Compound & Symmetry & Theory & Vibrational entropy S$_{vib}$ at T = 50 K [J/(mol K)] & Vibrational entropy S$_{vib}$ at T = 100 K [J/(mol K)] & Vibrational entropy S$_{vib}$ at T = 200 K [J/(mol K)] & Vibrational entropy S$_{vib}$ at T = 298 K [J/(mol K)] & Vibrational entropy S$_{vib}$ at T = 600 K [J/(mol K)] & Vibrational entropy S$_{vib}$ at T = 1000 K [J/(mol K)] & experiment \\
\hline
Ruddlesden–Popper Ba$_3$Zr$_2$O$_7$ & - & r²SCAN & 31 & 102 & 228 & 323 & 514 & 661 & - \\
cubic Sr$_3$LaP$_3$ & P2$_1$3 & r2SCAN+rVV10 & 29.4 & 90.3 & 186.9 & 251.3 & 370.3 & 458.5 & - \\
Cs3SbO3 & P213 & r2SCAN+rVV10 & 55.3 & 123.2 & 212.8 & 273.0 & 387.1 & 474.6 & - \\
trigonal BaPt$_2$O$_6$ & P$\bar{3}$1m & r²SCAN & 24.3 & 63.9 & 136.8 & 198.9 & 333.0 & 442.8 & - \\
MgCu2-type ScNi$_2$ & - & r²SCAN & 5.4 & 24.6 & 62.1 & 88.8 & 138.9 & 176.7 & - \\
KSbB2O6 & Cc & r²SCAN & 13 & 47 & 114 & 170 & 300 & 413 & - \\
NbCoB2 & Pnma & r²SCAN & 1.6 & 11.6 & 38.8 & 64.0 & 122.0 & 170.0 & - \\
cubic Cu$_7$Ge & Fm$\bar{3}$m & r²SCAN & 21.6 & 85.6 & 195.2 & 268.8 & 404.8 & 505.6 & - \\
Ti6CN & P-31c & r²SCAN & 7.2 & 38.4 & 112.0 & 172.0 & 296.8 & 395.2 & - \\
triclinic AuSc$_3$O$_6$ & P$\bar{1}$ & r²SCAN & 8 & 37 & 112 & 180 & 330 & 451 & - \\
hexagonal MnNiAs & P$\bar{6}$2m & r²SCAN & 8.4 & 31.5 & 71.7 & 99.0 & 149.7 & 187.5 & - \\
orthorhombic ordered Ba$_{0.2}$Sr$_{0.8}$S & Immm & r2SCAN+rVV10 & 6.8 & 23.6 & 51.2 & 69.6 & 103.4 & 128.8 & - \\
orthorhombic BaSeS$_3$ & Pnma & r2SCAN+rVV10 & 25.0 & 67.5 & 132.5 & 177.0 & 260.5 & 323.5 & - \\
β-stannous pyrophosphate (Sn2P2O7) & P$\bar{1}$ & r²SCAN & 35 & 86 & 170 & 239 & 388 & 517 & - \\
monoclinic NH$_4$CN$_7$ & P2$_1$ & r2SCAN+rVV10 & 20 & 56 & 118 & 169 & 292 & 413 & - \\
rock-salt hafnium carbide (HfC) & Fm$\bar{3}$m & r²SCAN & 2.2 & 10.2 & 26.4 & 39.8 & 69.4 & 93.8 & standard entropy = 9.85 cal/(mol K) (298 K) \\
filled skutterudite ThOs$_4$As$_{12}$ & - & r²SCAN & 44 & 158 & 372 & 524 & 808 & 1022 & - \\
Er5Sb3 & P63/mcm & r2SCAN+rVV10 & 52.8 & 145.6 & 268.8 & 345.6 & 483.2 & 584.8 & - \\
monoclinic SrZnAs$_2$O$_7$ & P2$_1$/c & r²SCAN & 19 & 66 & 157 & 231 & 390 & 522 & - \\
ekanite (Ca$_2$ThSi$_8$O$_{20}$) & - & r²SCAN & 40 & 130 & 329 & 505 & 918 & 1274 & - \\
tetragonal vanadyl molybdate (VMoO5) & P4/n & r2SCAN+U+rVV10 & 9.8 & 33.6 & 87.5 & 133.0 & 232.4 & 315.7 & - \\
MgSiF6 & R-3 & r²SCAN & 7.2 & 31.2 & 88.0 & 140.0 & 256.8 & 352.8 & - \\
rhombohedral GaSb$_3$(PO$_4$)$_6$ & R3 & r²SCAN & 31 & 122 & 333 & 520 & 966 & 1357 & - \\
chalcopyrite MgGeSb$_2$ & - & r2SCAN+rVV10 & 26.0 & 60.8 & 114.8 & 151.2 & 218.8 & 269.2 & - \\
monoclinic AgCdInSe$_3$ & Cm & r2SCAN+rVV10 & 60.0 & 123.0 & 211.2 & 267.6 & 370.2 & 445.8 & - \\
AlMoO(PO4)2 & P4/ncc & r2SCAN+U & 18 & 58 & 140 & 212 & 382 & 530 & - \\
triclinic W$_2$OF$_8$ & P1 & r2SCAN+U+rVV10 & 37 & 97 & 201 & 282 & 450 & 583 & - \\
monoclinic C$_2$H$_5$N$_3$OS & P2$_1$/c & r2SCAN+rVV10 & 18 & 50 & 104 & 149 & 260 & 370 & - \\
triclinic RuP$_3$ & P$\bar{1}$ & r²SCAN & 1.6 & 12.0 & 44.0 & 73.2 & 135.2 & 184.4 & - \\
NaTbO2 & I41/amd & r²SCAN & 7.2 & 25.2 & 63.2 & 94.4 & 158.0 & 207.6 & - \\
orthorhombic BaLaAlO$_4$ & P2$_1$2$_1$2$_1$ & r²SCAN & 14.0 & 49.0 & 114.1 & 165.2 & 271.6 & 357.0 & - \\
orthorhombic K$_2$CdO$_2$ & Pbcn & r²SCAN & 19.5 & 56.5 & 117.0 & 160.0 & 242.5 & 305.5 & - \\